First-principles data

When Y8GeBi3Te4 (R-3m, rhombohedral) is calculated with r2SCAN+rVV10, the conventional cell volume (hexagonal axes, Z = 3) is 1413 Å³ and the volume per atom is 29.44 Å³.
When W3Re2C4 (P63/mmc, hexagonal) is calculated with r2SCAN, the conventional cell volume is 194.2 Å³ and the number of formula units Z is 2.
When KLuSn2O6 (P4/mmm) is calculated with PBEsol, the conventional cell volume (10 atoms) is 128.9 Å³ and the volume per atom is 12.89 Å³.
When In3Ga (Cmmm) is calculated with PET-OMat-S (machine-learned potential), the conventional cell volume (8 atoms) is 203.1 Å³.
When FeOsC8O8 (C2/m, monoclinic) is calculated with rVV10, the conventional cell volume is 534.8 Å³, the number of atoms in the cell is 36 and the volume per atom is 14.86 Å³.
When Cs5AgCl4 (I4/mmm, tetragonal) is calculated with PBEsol, the conventional cell volume (20 atoms) is 851.7 Å³.
We ran r2SCAN on LiMg3AlTe5 (C222, orthorhombic) and found that its conventional cell volume is 1291 Å³, its number of formula units Z is 4 and its volume per atom is 32.28 Å³.
We ran LDA on Al4AsN3 (P-43m) and found that its conventional cell volume (Z = 1) is 101.3 Å³.
When CaMgAuSi2 (I-4m2, tetragonal) is calculated with r2SCAN-L, the conventional cell volume (10 atoms) is 193.1 Å³.
When Zn2CdTe3 (Cmc21, orthorhombic) is calculated with PBEsol, the conventional cell volume (Z = 4) is 715.8 Å³.
When PtPd (Pmmn) is calculated with r2SCAN, the conventional cell volume (Z = 2) is 60.27 Å³.
We ran r2SCAN+rVV10 on Fr2Sr2Ta3O10 (I4/mmm, tetragonal) and found that its conventional cell volume is 527.7 Å³ and its number of atoms in the cell is 34.